Calculated properties

Within r²SCAN+rVV10, amorphous 68.9SnO2–13Al2O3–18.1GeO2 (mol%) (remark: a learned potential made the glass) is found to have a density of 5.788 g/cc, a Young's modulus of 132.404 GPa, an average coordination number of the cations of 5.543, an average bond length d_avg of 1.989 Å and an E_form of -2.021 eV atom⁻¹.
Within HSE06 hybrid DFT, the Va_Pt defect in rubidium platinocyanide (Rb2Pt(CN)4) [No. 74] is found to have a transition level ε(+2/+1) measured from the VBM of 1.49 eV, a transition level ε(+2/+1) measured down from the CBM of 1.99 eV, a transition level ε(+1/0) measured from the VBM of 2.22 eV and a transition level ε(+1/0) measured down from the CBM of 1.26 eV.
Zr3Si on an a-ZrO2 substrate was studied in r²SCAN with HSE06 band edges (remark: a learned potential made the glass; doubtful), where its p-type Schottky barrier equals 4.235 eV.
Within r²SCAN+rVV10, C13H15AlN2 [No. 2] is found to have a compression modulus of 11 GPa.
Within r²SCAN with the gap of HSE06, with independent particles, LaZnSbO [No. 129] is found to have a film k at 365 nm of 1.92 and a film refractive index at 365 nm of 4.59.
Within HSE06+SOC, electrons in monazite-type calcium selenate is found to have a Seebeck coefficient α for a doping density of 1e+18/cm³ at 300 K of -409 uV/K, a Seebeck coefficient α for a doping density of 1e+19/cm³ at 300 K of -218 uV/K and a Seebeck coefficient α for a doping density of 1e+20/cm³ at 300 K of -72 uV/K.
amorphous Si18Ge9S73 was studied in r²SCAN+D3 (remark: a learned potential made the glass), where its E_form equals -0.421 eV atom⁻¹.
Within r2SCAN meta-GGA, Mn2Al [No. 139] is found to have an average volume per atom of 14 Å3/atom.
The H_i defect in ordered Mg0.75Cd0.25Te [No. 215] was studied in HSE06 hybrid DFT, where its transition level ε(+1/-1) measured from the VBM equals 1.42 eV and its transition level ε(+1/-1) measured down from the CBM equals 1.34 eV.
A neutral O vacancy in HoCrO4 [I4122] (O-rich) was studied in r²SCAN+U, where its change in net magnetisation with 4f moments omitted equals 2 μ_B.
Within r2SCAN meta-GGA, La2O2(O2) [C2/m] is found to have a K/G of 2.40, a speed of sound (longitudinal) of 5.72 km/s, a shear wave velocity of 2.96 km/s, an average sound speed v_avg of 3.31 km/s, a characteristic Debye temperature Θ of 395 K and a minimum lattice thermal conductivity κ_min of 1.0 W/(m K).
Within DFT-LDA, ZrTi2GeO8 [Cm] (at 10 GPa) is found to have a computed min. direct gap of 2.995 eV.
Within r2SCAN meta-GGA, Ba3IrO5 [Pnma] is found to have a magnetic moment of 0.0 μ_B/atom.
Within r2SCAN meta-GGA, KLiSi2O5 [No. 4] (at T = 600 K) is found to have a lattice contribution to the thermal conductivity along a within one grain of size 100 nm of 0.95 W/(m K), an intragranular κ_lat along the b axis (grain size 100 nm) of 2.1 W/(m K) and a c-axis lattice thermal conductivity of a single 100 nm grain of 1.9 W/(m K).
CaZnSbF [No. 129] (at T = 300 K) was studied in r2SCAN meta-GGA, where its frequency below which phonons contribute 50% of κ_L equals 46 cm⁻¹ and its frequency below which phonons contribute 90% of κ_L equals 172 cm⁻¹.
Within HSE06 hybrid DFT, B on Si's site next to Se on Si's site in diamond cubic Si [Fd-3m] is found to have a net spin magnetic moment m_s at defect charge +1 of 0 μ_B and a net spin magnetic moment m_s at defect charge 0 of 1 μ_B.
Within r2SCAN meta-GGA, corundum-type Mg4Nb2O9 is found to have a density of 4.39 g/cc, a ΔE vs. competing phases of -16 meV per atom and an E_coh of 6.02 eV atom⁻¹.
Within PBEsol+DMFT, the neutral Ni_Zr defect in ZrCrNi4 [No. 216] (24-atom host supercell) (remark: not the ground state) is found to have a largest paramagnetic-state d-shell local moment at long times of 4.093 μ_B and a max. d-shell μ_inst of 4.219 μ_B.
Within r²SCAN+SOC, CaZr2Ir2 [Fmmm] is found to have a density of states within about 0.4 eV of the Fermi energy of 0.613 states/eV per atom.
Within r²SCAN+SOC, holes in orthorhombic perovskite sodium magnesium trifluoride (remark: The holes are so heavy that they may hop rather than move in bands, which the calculation assumes) is found to have a Seebeck coefficient α for a doping density of 1e+18/cm³ at 600 K of 937 uV/K, a Seebeck coefficient α for a doping density of 1e+19/cm³ at 600 K of 739 uV/K, a Seebeck coefficient α for a doping density of 1e+20/cm³ at 600 K of 541 uV/K and a Seebeck coefficient α for a doping density of 1e+21/cm³ at 600 K of 343 uV/K.
Within the learned potential PET-MAD, at its own relaxed structure and not DFT's, Nb2SeO7 [P-1] is found to have a MLIP-relaxed volume of 14.04 Å3/atom, a formation energy from a machine learning potential at its own optimized geometries of -2.214 eV atom⁻¹ and a ML-potential decomposition energy (negative if stable, all structures relaxed with the same potential) of 22 meV per atom.
Within r²SCAN+SOC, La2CoIr4P3 [P-4m2] is found to have a spin part of the magnetisation of 0.17 T.
TiFePtGa [F-43m] was studied in r2SCAN meta-GGA, where its imaginary part of the dielectric constant due to interband transitions at 0.5 eV equals 54, its imaginary part of the dielectric constant due to interband transitions at 0.75 eV equals 35, its imaginary part of the dielectric constant due to interband transitions at 1 eV equals 26, its imaginary part of the dielectric constant due to interband transitions at 1.25 eV equals 22, its imaginary part of the dielectric constant due to interband transitions at 1.5 eV equals 24 and its imaginary part of the dielectric constant due to interband transitions at 2 eV equals 17.
CuSiP2 [I-42d] was studied in r2SCAN meta-GGA, where its light transmittance τ_v of a 10 nm layer equals 81 %, its width of the hyperbolic frequency range equals 0.00 eV and its avg. Im ε_inter for λ from 800 to 2500 nm equals 12.
Y2Ru3Ga [No. 166] was studied in r2SCAN meta-GGA, where its Drude plasma energy ħΩ_p equals 4.03 eV, its square root of the mean-square Fermi velocity equals 4.31 ×10⁵ m/s, its figure of merit ρ_0λ equals 13.9 ×10⁻¹⁶ Ω m², its ħω_p,min equals 3.92 eV, its maximum plasma energy ħω_p equals 4.24 eV and its product of resistivity and electron mean free path along the most favourable axis equals 13.9 ×10⁻¹⁶ Ω m².
Within r²SCAN+rVV10, Cu6TiNbTe8 [P-4m2] is found to have a ΔH_f of -0.3 eV atom⁻¹.
CsThTe2Br [No. 11] was studied in r²SCAN+rVV10 shifted to the HSE06 gap, where its computed blueshift of the absorption onset from the bandgap equals 0.21 eV, its optical absorption edge at 10 μm⁻¹ (direct transitions only) equals 2.78 eV, its linear absorption coefficient (direct transitions, 589 nm) equals 0.00 per μm and its ideal solar cell efficiency for a 0.5 μm thick absorber with direct absorption only equals 11.6 %.
In5Al [No. 140] was studied in r2SCAN meta-GGA, where its real part of the relative permittivity at 633 nm equals -39 and its imaginary permittivity ε″ at 633 nm equals 21.
HgIn2Te2 [No. 11] was studied in HSE06 hybrid DFT, where its computed band gap equals 0.0 eV.
Within r2SCAN meta-GGA, YMo2Fe5Co5 [No. 2] is found to have an average volume per atom of 13 Å3/atom.
Within r2SCAN meta-GGA, Li2S5O16 [No. 15] is found to have a ΔH_f of -1.4 eV atom⁻¹.
Al2Se5 [I4/m] was studied in r²SCAN+rVV10, where its C16 equals -1.7 GPa.